Computed values

Ba2ZnO3 (Pnma) by DFT (r2SCAN) → G-modulus 40 GPa, modulus of elasticity 103 GPa
Y₂Si₇O₂ (#166) by DFT (r2SCAN) → G-modulus 69 GPa, modulus of elasticity 170 GPa